First-principles data

Sc3Ag2 [No. 139] by r2SCAN meta-GGA -> mean net atomic charge of Sc from Bader analysis 1.21 e, mean net atomic charge of Ag from Bader analysis -1.69 e
Ba5Zn2 [No. 15] by r2SCAN meta-GGA -> mean net atomic charge of Ba from Bader analysis 0.76 e, mean net atomic charge of Zn from Bader analysis -1.80 e
AgGaAl6 [No. 123] by r2SCAN meta-GGA -> mean net atomic charge of Ag from Bader analysis -0.79 e, mean net atomic charge of Ga from Bader analysis -0.50 e, mean net atomic charge of Al from Bader analysis 0.21 e
CaPt2Ga [No. 166] by r2SCAN meta-GGA -> mean net atomic charge of Ca from Bader analysis 1.42 e, mean net atomic charge of Pt from Bader analysis -0.98 e, mean net atomic charge of Ga from Bader analysis 0.54 e
RaNiH4 [No. 63] by r2SCAN meta-GGA -> mean net atomic charge of Ra from Bader analysis 1.44 e, mean net atomic charge of Ni from Bader analysis 0.17 e, mean net atomic charge of H from Bader analysis -0.40 e
LaY3Rh4 [No. 166] by r2SCAN meta-GGA -> mean net atomic charge of La from Bader analysis 1.30 e, mean net atomic charge of Y from Bader analysis 1.62 e, mean net atomic charge of Rh from Bader analysis -1.54 e
RbKSn2Br6 [No. 146] by r2SCAN+rVV10 -> mean net atomic charge of Rb from Bader analysis 0.87 e, mean net atomic charge of K from Bader analysis 0.87 e, mean net atomic charge of Sn from Bader analysis 1.18 e, mean net atomic charge of Br from Bader analysis -0.68 e
Y2ScIr2 [No. 12] by r2SCAN meta-GGA -> mean net atomic charge of Y from Bader analysis 1.63 e, mean net atomic charge of Sc from Bader analysis 1.44 e, mean net atomic charge of Ir from Bader analysis -2.35 e
Na2Mg2(SO4)3 [No. 15] by r2SCAN meta-GGA -> mean net atomic charge of Na from Bader analysis 0.90 e, mean net atomic charge of Mg from Bader analysis 1.80 e, mean net atomic charge of S from Bader analysis 4.14 e, mean net atomic charge of O from Bader analysis -1.48 e
Sr2Zn2Bi3 [C2/m] by r2SCAN+rVV10 -> mean net atomic charge of Sr from Bader analysis 1.38 e, mean net atomic charge of Zn from Bader analysis 0.20 e, mean net atomic charge of Bi from Bader analysis -1.05 e
CrFeB [Pnma] by r2SCAN meta-GGA -> mean net atomic charge of Cr from Bader analysis 0.85 e, mean net atomic charge of Fe from Bader analysis 0.09 e, mean net atomic charge of B from Bader analysis -0.94 e
potassium gadolinium double molybdate (KGdMo2O8) [No. 2] by r2SCAN meta-GGA -> mean net atomic charge of K from Bader analysis 0.89 e, mean net atomic charge of Gd from Bader analysis 2.27 e, mean net atomic charge of Mo from Bader analysis 2.74 e, mean net atomic charge of O from Bader analysis -1.08 e
Ag2Br2F [No. 62] by r2SCAN meta-GGA -> mean net atomic charge of Ag from Bader analysis 0.73 e, mean net atomic charge of Br from Bader analysis -0.38 e, mean net atomic charge of F from Bader analysis -0.71 e
Cd2PtPuO6 [No. 12] by r2SCAN+U -> mean net atomic charge of Cd from Bader analysis 1.33 e, mean net atomic charge of Pt from Bader analysis 1.12 e, mean net atomic charge of Pu from Bader analysis 2.58 e, mean net atomic charge of O from Bader analysis -1.06 e
ScHfCuZn [No. 99] by r2SCAN meta-GGA -> mean net atomic charge of Sc from Bader analysis 1.48 e, mean net atomic charge of Hf from Bader analysis 1.23 e, mean net atomic charge of Cu from Bader analysis -1.43 e, mean net atomic charge of Zn from Bader analysis -1.28 e
Co5Ir2 [No. 12] by r2SCAN meta-GGA -> mean net atomic charge of Co from Bader analysis 0.31 e, mean net atomic charge of Ir from Bader analysis -0.76 e
Ba3GaO5 [No. 140] by r2SCAN meta-GGA -> mean net atomic charge of Ba from Bader analysis 1.56 e, mean net atomic charge of Ga from Bader analysis 1.81 e, mean net atomic charge of O from Bader analysis -1.30 e
CaMn2(P2O7)2 [No. 1] by r2SCAN+U -> mean net atomic charge of Ca from Bader analysis 1.68 e, mean net atomic charge of Mn from Bader analysis 1.97 e, mean net atomic charge of P from Bader analysis 3.89 e, mean net atomic charge of O from Bader analysis -1.51 e
CuMo2O7 [No. 13] by r2SCAN+U -> mean net atomic charge of Cu from Bader analysis 1.37 e, mean net atomic charge of Mo from Bader analysis 2.81 e, mean net atomic charge of O from Bader analysis -1.00 e
HgZn3Se4 [No. 31] by r2SCAN+rVV10 -> mean net atomic charge of Hg from Bader analysis 0.44 e, mean net atomic charge of Zn from Bader analysis 0.83 e, mean net atomic charge of Se from Bader analysis -0.73 e
Pu2C3 [I-43d] by r2SCAN meta-GGA -> mean net atomic charge of Pu from Bader analysis 1.53 e, mean net atomic charge of C from Bader analysis -1.02 e
Cs2SnTe3O12 [No. 166] by r2SCAN meta-GGA -> mean net atomic charge of Cs from Bader analysis 0.91 e, mean net atomic charge of Sn from Bader analysis 2.67 e, mean net atomic charge of Te from Bader analysis 3.51 e, mean net atomic charge of O from Bader analysis -1.25 e
Fr2TlF4 [No. 139] by r2SCAN meta-GGA -> mean net atomic charge of Fr from Bader analysis 0.92 e, mean net atomic charge of Tl from Bader analysis 1.35 e, mean net atomic charge of F from Bader analysis -0.80 e
Ba3Al2SnSi [Imm2] by r2SCAN meta-GGA -> mean net atomic charge of Ba from Bader analysis 1.18 e, mean net atomic charge of Sn from Bader analysis -1.96 e, mean net atomic charge of Si from Bader analysis -2.12 e
HfTiIr [No. 74] by r2SCAN meta-GGA -> mean net atomic charge of Hf from Bader analysis 1.37 e, mean net atomic charge of Ti from Bader analysis 0.89 e, mean net atomic charge of Ir from Bader analysis -2.25 e
LaCu2Zn [R3m] by r2SCAN meta-GGA -> mean net atomic charge of La from Bader analysis 1.36 e, mean net atomic charge of Cu from Bader analysis -0.49 e, mean net atomic charge of Zn from Bader analysis -0.39 e
Sc5Ni4Ag [No. 123] by r2SCAN meta-GGA -> mean net atomic charge of Sc from Bader analysis 1.49 e, mean net atomic charge of Ni from Bader analysis -1.55 e, mean net atomic charge of Ag from Bader analysis -1.25 e
Ni2RhZn [No. 65] by r2SCAN meta-GGA -> mean net atomic charge of Ni from Bader analysis 0.00 e, mean net atomic charge of Rh from Bader analysis -0.36 e, mean net atomic charge of Zn from Bader analysis 0.36 e
TlHgAs3S6 [P21/c] by r2SCAN meta-GGA -> mean net atomic charge of Tl from Bader analysis 0.68 e, mean net atomic charge of Hg from Bader analysis 0.60 e, mean net atomic charge of As from Bader analysis 0.85 e, mean net atomic charge of S from Bader analysis -0.64 e
Ca7IrN6 [No. 72] by r2SCAN meta-GGA -> mean net atomic charge of Ca from Bader analysis 1.40 e, mean net atomic charge of Ir from Bader analysis 0.67 e, mean net atomic charge of N from Bader analysis -1.74 e
La4Cu2N [I4/mmm] by r2SCAN meta-GGA -> mean net atomic charge of La from Bader analysis 1.24 e, mean net atomic charge of Cu from Bader analysis -1.58 e, mean net atomic charge of N from Bader analysis -1.81 e
Sr2ScHfO6 [No. 12] by r2SCAN meta-GGA -> mean net atomic charge of Sr from Bader analysis 1.63 e, mean net atomic charge of Sc from Bader analysis 2.10 e, mean net atomic charge of Hf from Bader analysis 2.66 e, mean net atomic charge of O from Bader analysis -1.34 e